[DFT-PBEsol] hcp Zr: volume of the unit cell = 44.94 Å³, number of atoms in the cell = 2
[DFT-PBEsol] CoNi₃Ge₄ in Pm, monoclinic: unit cell volume = 104.0 Å³, number of formula units Z = 1